Computed values

formula & symmetry & method & result \\
\hline
ZnNiCrO(PO4)2 & Pnma & r2SCAN+U & mean Zn Bader volume 10.7 Å^3; mean Ni Bader volume 8.7 Å^3; mean Cr Bader volume 6.9 Å^3; mean P Bader volume 2.8 Å^3; mean O Bader volume 14.0 Å^3 \\
Ti2MnFePt2Ga2 & P-4m2, tetragonal & DFT-r2SCAN & mean Ti Bader volume 9.6 Å^3; mean Mn Bader volume 12.9 Å^3; mean Fe Bader volume 13.1 Å^3; mean Pt Bader volume 21.9 Å^3; mean Ga Bader volume 13.3 Å^3 \\
Zr2TaAl & P4/mmm, tetragonal & DFT-r2SCAN & mean Zr Bader volume 16.9 Å^3; mean Ta Bader volume 24.3 Å^3; mean Al Bader volume 21.7 Å^3 \\
RhZn2Ge & P63/mmc & DFT-r2SCAN & mean Rh Bader volume 18.1 Å^3; mean Zn Bader volume 13.2 Å^3; mean Ge Bader volume 16.1 Å^3 \\
Eu2OCl3 & C2/m & DFT-r2SCAN & mean Eu Bader volume 17.8 Å^3; mean O Bader volume 16.6 Å^3; mean Cl Bader volume 31.1 Å^3 \\
SrIrAl4 & Cmcm & DFT-r2SCAN & mean Sr Bader volume 17.9 Å^3; mean Ir Bader volume 38.1 Å^3; mean Al Bader volume 15.7 Å^3 \\
Lu2Rh2O7 & Fd-3m & DFT-r2SCAN & mean Lu Bader volume 11.6 Å^3; mean Rh Bader volume 11.1 Å^3; mean O Bader volume 11.5 Å^3 \\
RaNb2Xe5F22 & Fmmm, orthorhombic & DFT-r2SCAN & mean Ra Bader volume 26.2 Å^3; mean Nb Bader volume 8.5 Å^3; mean Xe Bader volume 34.5 Å^3; mean F Bader volume 16.4 Å^3 \\
Na6MnI2Br6 & Fm-3m, cubic & r2SCAN+U+rVV10 & mean Na Bader volume 9.8 Å^3; mean Mn Bader volume 12.7 Å^3; mean I Bader volume 51.0 Å^3; mean Br Bader volume 42.4 Å^3 \\
CsMgH3 & R-3m, rhombohedral & DFT-r2SCAN & mean Cs Bader volume 35.2 Å^3; mean Mg Bader volume 6.1 Å^3; mean H Bader volume 13.9 Å^3 \\
AgAu7In2Bi2 & C2/m, monoclinic & DFT-r2SCAN & mean Ag Bader volume 15.5 Å^3; mean Au Bader volume 21.9 Å^3; mean In Bader volume 21.3 Å^3; mean Bi Bader volume 27.2 Å^3 \\
Ba2LaAl2P4 & C2/m, monoclinic & r2SCAN+rVV10 & mean Ba Bader volume 28.4 Å^3; mean La Bader volume 21.7 Å^3; mean Al Bader volume 7.1 Å^3; mean P Bader volume 34.2 Å^3 \\